Computed values

Calculations on TaMoN (space group R3m) with PET-OMat-S (machine-learned potential) yield a volume of the unit cell (hexagonal axes) of 115.2 Å³ and a number of atoms in the cell of 9.
Calculations on Sn₂Ge₂SSe₇ (space group Cm) with vdW-DF-cx yield a volume of the unit cell of 578.5 Å³ and a number of formula units Z of 2.
Calculations on InAs (indium arsenide) (space group P6̄m2) with mBEEF yield a volume of the unit cell (2 atoms) of 43.51 Å³.
Calculations on Cs₂AsOF₅ (space group I4mm) with r2SCAN meta-GGA yield a volume of the unit cell of 368.1 Å³, a number of formula units Z of 2 and a volume per atom of 20.45 Å³.
With GGA-PBEsol, we obtain for α-titanium a volume of the unit cell of 33.43 Å³ and a number of atoms in the cell of 2.
With r2SCAN+rVV10, we obtain for Zn2PCl (space group P3m1) a volume of the unit cell (Z = 1) of 87.88 Å³.
Calculations on Sn₂Ta₂O₇ (space group C2/m) with SevenNet-0 (machine-learned potential) yield a volume of the unit cell (Z = 2) of 313.1 Å³.
With EAM (force field), we obtain for TaTi3 (space group I4/mmm) a volume of the unit cell of 141.6 Å³ and a number of atoms in the cell of 8.
With GGA-PBE, we obtain for SnGe (space group P6₃mc) a volume of the unit cell (4 atoms) of 119.9 Å³.
Calculations on Mn₄GaAl₃ (space group Pmmm) with r2SCAN meta-GGA yield a volume of the unit cell (8 atoms) of 111.5 Å³.
Calculations on Ca₃MgF₈ (space group Pm3̄m) with HSE06 hybrid DFT yield a volume of the unit cell of 153.0 Å³ and a number of atoms in the cell of 12.
With r2SCAN meta-GGA, we obtain for Re₂Al₃Si (space group P4mm) a volume of the unit cell (6 atoms) of 83.34 Å³.
With r2SCAN meta-GGA, we obtain for V₃NbN₄ (space group P4/mmm) a volume of the unit cell (Z = 1) of 74.04 Å³ and a volume per atom of 9.256 Å³.
With GGA-PBEsol, we obtain for cubic cesium cadmium bromide a volume of the unit cell of 164.9 Å³, a number of formula units Z of 1 and a volume per atom of 32.98 Å³.
Calculations on wurtzite InN (space group P63mc) with PET-OMat-S+D3(BJ) (machine-learned potential) yield a volume of the unit cell (4 atoms) of 63.00 Å³.
Calculations on InGaTe (space group P3m1) with GGA-PBEsol yield a volume of the unit cell (Z = 1) of 78.74 Å³.